- rhombohedral MgZnTeSe (space group R3m), Se antisite on the Te site (Se_Te), at the allowed chemical potentials that minimize its formation energy: r2SCAN+rVV10 with HSE06 band edges ΔHf (EF = E_VBM + Eg/2) 0.12 eV
- wolframite-type gallium tantalate (space group P2/c), Ti at the Ta position (Ti_Ta), at the allowed chemical potentials that minimize its formation energy: r2SCAN with HSE06 band edges (remark: further charges may be stable) ΔHf (EF = E_VBM + Eg/2) 0.38 eV
- rhombohedral Tl3SbS3 (space group R3m), Se at the S position (Se_S), at the allowed chemical potentials that minimize its formation energy: r2SCAN+rVV10 with HSE06 band edges (remark: further charges may be stable) ΔHf (EF = E_VBM + Eg/2) 0.05 eV
- monoclinic Dy(IO3)3 (dysprosium iodate) (space group P21/c), Ca at the Dy position (Ca_Dy), host decomposition products as atomic reservoirs: r2SCAN with HSE06 band edges ΔHf (EF = E_VBM + Eg/2) 0.40 eV
- tetragonal BeZnSn2As4 (space group I-4), Be vacancy (V_Be), at the allowed chemical potentials that minimize its formation energy: r2SCAN with HSE06 band edges ΔHf (EF = E_VBM + Eg/2) 1.12 eV
- Ag2InGaS4 (space group I-4), Mg on Ga's site, in the growth that favours it most: r2SCAN with HSE06 band edges ΔHf (EF = E_VBM + Eg/2) 0.42 eV
- MgSO4 (space group Cmcm), F on O's site, site 8f at 0 0.25 0.06, in the growth that favours it most: r2SCAN with HSE06 band edges ΔHf (EF = E_VBM + Eg/2) 2.01 eV
- orthorhombic BaSc2Te4 (space group Pnma), Mg at the Sc position (Mg_Sc), Wyckoff position 4c at (0.06, 0.25, 0.39), growth conditions giving the defect its lowest formation energy: r2SCAN+rVV10 with HSE06 band edges ΔHf (EF = E_VBM + Eg/2) 0.03 eV
- BiIrS (space group P213), interstitial H, in the growth that favours it most: r2SCAN with HSE06 band edges ΔHf (EF = E_VBM + Eg/2) 1.57 eV
- rhombohedral CdGaPS (space group R3m), P antisite on the S site (P_S), at the allowed chemical potentials that minimize its formation energy: r2SCAN with HSE06 band edges (remark: further charges may be stable) ΔHf (EF = E_VBM + Eg/2) 0.60 eV
- rhombohedral In6TeO12 (space group R-3), In vacancy (V_In), at the allowed chemical potentials that minimize its formation energy: r2SCAN with HSE06 band edges (remark: further charges may be stable) ΔHf (EF = E_VBM + Eg/2) 5.62 eV
- monoclinic Be2Si2As3P (space group C2), Be antisite on the Si site (Be_Si), at the allowed chemical potentials that minimize its formation energy: r2SCAN with HSE06 band edges (remark: further charges may be stable) ΔHf (EF = E_VBM + Eg/2) 0.58 eV
- monoclinic La2SiO5 (lanthanum oxyorthosilicate) (space group C2/c), F at the O position (F_O), Wyckoff 4e, fractional coordinates (0, 0.25, 0.25), defect formation energy minimized over allowed chemical potentials: r2SCAN with HSE06 band edges ΔHf (EF = E_VBM + Eg/2) -0.79 eV
- PtN2 (space group Pa-3), N vacancy, in equilibrium with the phases into which the crystal would decompose: r2SCAN with HSE06 band edges (remark: further charges may be stable) ΔHf (EF = E_VBM + Eg/2) 2.64 eV
- trigonal Cu2GaAlO4 (space group P-3m1), Ga antisite on the Cu site (Ga_Cu), at the allowed chemical potentials that minimize its formation energy: r2SCAN with HSE06 band edges (remark: further charges may be stable) ΔHf (EF = E_VBM + Eg/2) 3.31 eV
- hexagonal La3AgSiS7 (space group P63), Mg at the La position (Mg_La), at the allowed chemical potentials that minimize its formation energy: r2SCAN with HSE06 band edges (remark: further charges may be stable) ΔHf (EF = E_VBM + Eg/2) 1.16 eV
- CuInSiS4 (space group I-4), In vacancy, in the growth that favours it most: r2SCAN with HSE06 band edges (remark: further charges may be stable) ΔHf (EF = E_VBM + Eg/2) 2.31 eV
- orthorhombic CaB4S7 (space group Pmn21), interstitial H (H_i), at the allowed chemical potentials that minimize its formation energy: r2SCAN with HSE06 band edges ΔHf (EF = E_VBM + Eg/2) 1.67 eV
- chalcopyrite magnesium germanium arsenide, C at the As position (C_As), at the allowed chemical potentials that minimize its formation energy: r2SCAN with HSE06 band edges ΔHf (EF = E_VBM + Eg/2) 2.40 eV
- SrZnF4 (space group I41/a), Sr vacancy, in the growth that favours it most: r2SCAN with HSE06 band edges ΔHf (EF = E_VBM + Eg/2) -0.90 eV
- tetragonal Cu2MgTiS4 (space group I-42m), Cu antisite on the Mg site (Cu_Mg), at the allowed chemical potentials that minimize its formation energy: r2SCAN with HSE06 band edges (remark: further charges may be stable) ΔHf (EF = E_VBM + Eg/2) -0.17 eV
- tetragonal CdZn4Se5 (space group I-4m2), In at the Cd position (In_Cd), at the allowed chemical potentials that minimize its formation energy: r2SCAN with HSE06 band edges ΔHf (EF = E_VBM + Eg/2) -0.12 eV
- orthorhombic BaGeOF4 (space group Pbcm), N at the O position (N_O), at the allowed chemical potentials that minimize its formation energy: r2SCAN with HSE06 band edges ΔHf (EF = E_VBM + Eg/2) 3.01 eV
- orthorhombic Mg3MoN4 (space group Pmn21), N vacancy (V_N), 4b lattice site, (x, y, z) = (0.23, 0.68, 0.6), host decomposition phases as chemical reservoirs: r2SCAN with HSE06 band edges (remark: further charges may be stable) ΔHf (EF = E_VBM + Eg/2) 2.08 eV
- InAsSe3 (space group Cmc21), F on Se's site, site 4a at 0 0.42 0.32, in the growth that favours it most: r2SCAN+rVV10 with HSE06 band edges (remark: further charges may be stable) ΔHf (EF = E_VBM + Eg/2) 0.57 eV
- baddeleyite titanium dioxide, Si at the Ti position (Si_Ti), at the allowed chemical potentials that minimize its formation energy: r2SCAN with HSE06 band edges ΔHf (EF = E_VBM + Eg/2) 1.50 eV
- orthorhombic MgCuP (space group Pnma), Al at the Mg position (Al_Mg), at the allowed chemical potentials that minimize its formation energy: r2SCAN with HSE06 band edges (remark: further charges may be stable) ΔHf (EF = E_VBM + Eg/2) 1.31 eV
- orthorhombic MgZnSe2 (space group Pna21), Zn antisite on the Se site (Zn_Se), Wyckoff position 4a at (0.07, 0.62, 0.37), chemical potentials most favourable to the defect: r2SCAN+rVV10 with HSE06 band edges (remark: further charges may be stable) ΔHf (EF = E_VBM + Eg/2) 3.03 eV
- AlN (space group P42/mnm), S on N's site, in the growth that favours it most: r2SCAN with HSE06 band edges (remark: further charges may be stable) ΔHf (EF = E_VBM + Eg/2) 1.15 eV
- orthorhombic In4AsP3 (space group Amm2), S at the P position (S_P), Wyckoff position 4d (0, 0.25, 0.62), growth conditions most favorable for the defect: r2SCAN+rVV10 with HSE06 band edges ΔHf (EF = E_VBM + Eg/2) -0.05 eV
- Hf2RuPdBi2 (space group I-42d), Sb on Bi's site, in the growth that favours it most: r2SCAN with HSE06 band edges ΔHf (EF = E_VBM + Eg/2) -0.08 eV
- monoclinic Li3NbO4 (lithium orthoniobate) (space group P2/c), Li self-interstitial (Li_i), at the allowed chemical potentials that minimize its formation energy: r2SCAN with HSE06 band edges (remark: further charges may be stable) ΔHf (EF = E_VBM + Eg/2) -0.49 eV